According to GFN1-xTB (tight binding), Nb2W2S3Se5 [P3m1] has a unit cell volume (12 atoms) of 210.9 Å³.
At the MACE-MPA-0 (machine-learned potential) level, H-lanthanum orthoborate shows a unit cell volume (Z = 2) of 132.7 Å³.
According to r²SCAN, ULiAsO [P4/nmm] has a unit cell volume (8 atoms) of 133.0 Å³.
According to r²SCAN, Ag2Rh2TiS6 (silver rhodium titanium sulfide) [C2/m] has a unit cell volume (22 atoms) of 412.1 Å³ and a volume per atom of 18.73 Å³.
At the PET-OMat-S (machine-learned potential) level, SrFeCO2 [P4/mmm] shows a unit cell volume of 63.24 Å³, a number of atoms in the cell of 5 and a volume per atom of 12.65 Å³.
At the MS2 level, intermetallic ScAu5 [P4/mmm] shows a unit cell volume of 105.4 Å³ and a number of atoms in the cell of 6.
According to r²SCAN, Ta2Ge (tantalum germanide) [I4/mmm] has a unit cell volume (Z = 2) of 101.9 Å³.
According to PBE+D3(BJ), WMoSe4 (tungsten molybdenum selenide) [Pmmn] has a unit cell volume of 237.6 Å³ and a number of formula units Z of 2.
According to HSE06+D3, AlTe [P-6m2] has a unit cell volume of 235.0 Å³ and a number of formula units Z of 4.
According to r²SCAN+rVV10, PtAu2O5 (platinum gold oxide) [P-1] has a unit cell volume of 196.2 Å³ and a number of atoms in the cell of 16.
At the r²SCAN+U level, TbMnMoO6 [C2/m] shows a unit cell volume of 419.8 Å³ and a number of formula units Z of 4.
At the HSE level, SrLa17Sc6O36 (strontium lanthanum scandium oxide) [P1] shows a unit cell volume (Z = 1) of 988.2 Å³.
According to r²SCAN, intermetallic RhIr2Ga4 [I4/mmm] has a unit cell volume (Z = 2) of 212.4 Å³.
At the r²SCAN+rVV10 level, VF5 [Pnma] shows a unit cell volume of 327.4 Å³ and a number of atoms in the cell of 24.
According to MACE-MPA-0+D3(BJ) (machine-learned potential), HfSe2IBr [C2] has a unit cell volume (Z = 4) of 579.7 Å³.
At the PBE+U level, CeVO4 (cerium(III) vanadate) [I41/amd] shows a unit cell volume (24 atoms) of 351.6 Å³ and a volume per atom of 14.65 Å³.
According to r²SCAN, In3AlN4 (indium aluminum nitride) [Pmn21] has a unit cell volume of 225.4 Å³ and a number of formula units Z of 2.
According to rev-vdW-DF2, Pb5SnSe3S3 [P4/mmm] has a unit cell volume of 331.1 Å³ and a number of formula units Z of 1.
At the PET-OMat-S+D3(BJ) (machine-learned potential) level, C10H4Cl2N4Se4 [P21/c] (remark: doubtful: it relaxed to a cell whose proportions differ from the given one's by over 8%) shows a unit cell volume (48 atoms) of 684.5 Å³.
At the PET-OMat-S (machine-learned potential) level, intermetallic Pt5Cu [P-62m] shows a unit cell volume (Z = 1) of 90.95 Å³ and a volume per atom of 15.16 Å³.
At the LDA level, intermetallic CaMg2Al2 [I4/mmm] shows a unit cell volume of 228.5 Å³ and a number of formula units Z of 2.
At the GGA-PBEsol level, Y2AsO2 [I4/mmm] shows a unit cell volume (Z = 2) of 177.1 Å³.
According to r²SCAN, monoclinic Pt3Si has a unit cell volume (Z = 4) of 238.2 Å³.
According to GGA-PBEsol, 2H-silver aluminium oxide has a unit cell volume of 87.91 Å³ and a number of formula units Z of 2.
At the GGA-PBE level, sillenite Bi12GeO20 shows a unit cell volume of 1104 Å³, a number of formula units Z of 2 and a volume per atom of 16.73 Å³.
At the r²SCAN level, Cs2AsF7 [R-3] shows a unit cell volume (hexagonal axes, Z = 3) of 599.4 Å³ and a volume per atom of 19.98 Å³.
According to r²SCAN, Ti5WB9 [Cmcm] has a unit cell volume (Z = 4) of 553.8 Å³.
According to r²SCAN, molysite (iron trichloride) has a unit cell volume (hexagonal axes, Z = 6) of 585.1 Å³.
According to r²SCAN, intermetallic SrCaLa2Au [P4/mmm] has a unit cell volume of 208.1 Å³ and a number of atoms in the cell of 5.
According to PET-OMat-S (machine-learned potential), Y2Sc2In3N7 (yttrium scandium indium nitride) [Imm2] has a unit cell volume of 367.9 Å³ and a number of formula units Z of 2.
According to r²SCAN+rVV10, LaAcAg2P4 [Cm] has a unit cell volume of 345.3 Å³ and a number of formula units Z of 2.
At the r²SCAN level, zinc-blende CdSe [F-43m] shows a unit cell volume (Z = 4) of 231.3 Å³ and a volume per atom of 28.91 Å³.